## EuInI3 in Cmcm
HSE results
theoretical E_g^dir: 2.82 eV
theoretical energy gap including spin-orbit interaction: 2.52 eV

## triclinic Ag4WTe4 (silver tungsten telluride) in P-1
r²SCAN+rVV10 results
net magnetic moment μ: 0.00 Bohr magnetons per atom